intermetallic LuNbAl4 (space group F-43m) was studied in HSE, where its unit cell volume (24 atoms) equals 416.0 Å³ and its volume per atom equals 17.33 Å³.
Within r²SCAN, intermetallic ScMg2Ni (space group I4/mmm) is found to have a cell volume V of 300.6 Å³ and a number of atoms in the cell of 16.
LiNi2F5 (lithium nickel fluoride) (space group I41/amd) was studied in r²SCAN, where its cell volume V (Z = 4) equals 398.4 Å³.
Within r²SCAN, Ca2ScOsO6 (space group P21/c) is found to have a unit cell volume of 238.4 Å³ and a number of formula units Z of 2.
Within r²SCAN, Co (space group Fm-3m) is found to have a cell volume V of 43.45 Å³, a number of atoms in the cell of 4 and a volume per atom of 10.86 Å³.
MnP (manganese phosphide) (space group Pnma) was studied in SevenNet-0 (machine-learned potential), where its conventional cell volume (8 atoms) equals 94.64 Å³ and its volume per atom equals 11.83 Å³.
Within rVV10, Ga7AlS8 (space group P3m1) is found to have a unit-cell volume (16 atoms) of 357.8 Å³.
Within GGA-PBEsol, TiWN (space group Imma) is found to have a volume of the unit cell of 141.1 Å³ and a number of formula units Z of 4.
Within r2SCAN+rVV10, intermetallic LiPt2 (space group P-3m1) is found to have a cell volume V of 42.60 Å³, a number of formula units Z of 1 and a volume per atom of 14.20 Å³.
Ag3TeO3F3 (space group R3) was studied in r2SCAN+rVV10, where its volume of the unit cell (hexagonal axes, Z = 3) equals 409.8 Å³.
Within GGA-PBEsol, intermetallic TaCuAl10 (space group R-3) is found to have a cell volume V (hexagonal axes, Z = 3) of 566.0 Å³.
BiSbP2S2 (space group P1) was studied in r2SCAN+rVV10, where its conventional cell volume equals 160.5 Å³ and its number of atoms in the cell equals 6.
Within GFN1-xTB (tight binding), InAl3P2As2 (space group R3m) is found to have a unit-cell volume (hexagonal axes, 24 atoms) of 544.1 Å³.
Zr4VCrN6 (space group C2/m) was studied in GGA-PBEsol, where its conventional cell volume equals 262.4 Å³ and its number of atoms in the cell equals 24.
Within r2SCAN+U, Cs2FeAuF6 (cesium iron gold fluoride) (space group P4/mmm) is found to have a cell volume V of 185.8 Å³ and a number of formula units Z of 1.
LaPO4 (space group P21/c) was studied in revPBE, where its cell volume V (24 atoms) equals 325.0 Å³ and its volume per atom equals 13.54 Å³.
thortveitite-type Mg2As2O7 was studied in CHGNet 0.3.0 (machine-learned potential), where its conventional cell volume equals 271.1 Å³, its number of formula units Z equals 2 and its volume per atom equals 12.32 Å³.
Within r²SCAN, Cu3Zn3Ga (space group Cmmm) is found to have a unit cell volume (28 atoms) of 379.1 Å³.
CoSbO4 (space group C2/c) was studied in PET-OMat-S (machine-learned potential), where its cell volume V equals 322.5 Å³ and its number of atoms in the cell equals 24.
Within GGA-PBE, CaZrO3 (space group Cm) is found to have a unit cell volume of 401.2 Å³ and a number of atoms in the cell of 30.
Within GGA-PBEsol, intermetallic Co3Ni (space group P-6m2) is found to have a conventional cell volume of 41.50 Å³ and a number of atoms in the cell of 4.
Within GGA-PBEsol, TiFeRhGe (titanium iron rhodium germanide) (space group F-43m) is found to have a unit-cell volume (16 atoms) of 207.7 Å³.
Within r²SCAN, Sr2ZnIrO6 (space group P21/c) is found to have a volume of the conventional unit cell (Z = 2) of 247.8 Å³ and a volume per atom of 12.39 Å³.
Within HISS, La3BiTe2 (lanthanum bismuth telluride) (space group C2/m) is found to have a cell volume V (12 atoms) of 416.4 Å³ and a volume per atom of 34.70 Å³.
Within HSE, AgGa3As2Te2 (space group P-4m2) is found to have a unit cell volume (8 atoms) of 213.6 Å³.
Within r²SCAN, Na4Ca4Mn8Sn3Sb5 (space group P4mm) is found to have a unit cell volume (Z = 1) of 592.3 Å³.
Within r²SCAN, Si3CSn2 (space group P3m1) is found to have a unit cell volume (Z = 1) of 125.6 Å³.
Within r²SCAN, CaPt3P2F2 (space group C2/m) is found to have a unit cell volume (Z = 20) of 2499 Å³ and a volume per atom of 15.62 Å³.
GaRhF6 (gallium rhodium fluoride) (space group P21/c) was studied in r²SCAN, where its volume of the unit cell equals 191.4 Å³, its number of atoms in the cell equals 16 and its volume per atom equals 11.96 Å³.
Within HISS, intermetallic FeIr7 (space group Fm-3m) (remark: not the ground state) is found to have a volume of the unit cell of 441.1 Å³ and a number of atoms in the cell of 32.
Within optPBE-vdW, ScMgPt2Al (space group I-4m2) is found to have a cell volume of 182.9 Å³, a number of formula units Z of 2 and a volume per atom of 18.29 Å³.
ZnMnO3 (zinc manganese oxide) (space group R3c) was studied in r²SCAN, where its unit cell volume (hexagonal axes, Z = 6) equals 282.6 Å³.